crystal; space group; method; result
ordered ZrSn0.5Ge0.5O4; #35; rigid-ion Morse (force field); "unit-cell volume 280.8 Å³; number of atoms in the cell 24"
BC9N2; #8; r2SCAN+U+rVV10; "volume of the unit cell 434.9 Å³; number of atoms in the cell 48"
ordered ZnSe0.25S0.75; #121; r2SCAN+rVV10; unit cell volume (16 atoms) 321.4 Å³
PbSi2Ge3; C2221; PET-OMat-S (machine-learned potential); "volume of the conventional unit cell 601.0 Å³; number of atoms in the cell 24"
NiAg2Cu3; P2/m; SevenNet-l3i5 (machine-learned potential); "unit cell volume 83.04 Å³; number of formula units Z 1"
MnInF3; #221; r2SCAN+U; unit cell volume (5 atoms) 76.20 Å³
SnSb2; #164; r2SCAN meta-GGA; unit-cell volume (3 atoms) 87.06 Å³
carbon ditelluride; #60; rVV10; "unit cell volume 404.1 Å³; number of atoms in the cell 12"
niobium monoselenide; #11; r2SCAN+rVV10; "unit-cell volume 1701 Å³; number of formula units Z 40"
Zr4AlPb2N2; R3m; r2SCAN meta-GGA; unit cell volume (hexagonal axes, Z = 3) 528.9 Å³
ordered Cd0.125Hg0.375Zn0.5S; #156; r2SCAN+rVV10; conventional cell volume (16 atoms) 355.8 Å³
SnPdS2; Imma; r2SCAN meta-GGA; "unit cell volume (Z = 4) 350.3 Å³; volume per atom 21.89 Å³"
Hg5Se4Te; #156; PET-OMAD-S (machine-learned potential); "unit-cell volume 599.1 Å³; number of formula units Z 2"
V2Te2O9; #43; r2SCAN+rVV10; "volume of the conventional unit cell 1338 Å³; number of formula units Z 8"
InAlS2; #122; HSE06 hybrid DFT; "cell volume V 401.0 Å³; number of formula units Z 4"
MnFe; #221; WC; "unit cell volume 21.61 Å³; number of atoms in the cell 2"
SnSi2CGe2; #44; PET-OMAD-S (machine-learned potential); "volume of the unit cell 227.3 Å³; number of atoms in the cell 12"
Cu3ZnInSnO6; C2; HSE06 hybrid DFT; "unit cell volume 309.6 Å³; number of formula units Z 2; volume per atom 12.90 Å³"
TaMo13As; P4/nmm; r2SCAN meta-GGA; unit cell volume (30 atoms) 476.1 Å³
YMgAl; #74; MS2; cell volume (12 atoms) 270.6 Å³
LaRuN2; #123; DFT (PBEsol); cell volume V (Z = 1) 54.52 Å³
Ru4NiPd3P4; #215; r2SCAN meta-GGA; unit-cell volume (Z = 1) 167.3 Å³
ordered TiGe0.5Si0.5; #11; r2SCAN meta-GGA; "volume of the conventional unit cell 122.8 Å³; number of atoms in the cell 8"
pentalithium gallate; #59; r2SCAN meta-GGA; volume of the conventional unit cell (Z = 2) 190.6 Å³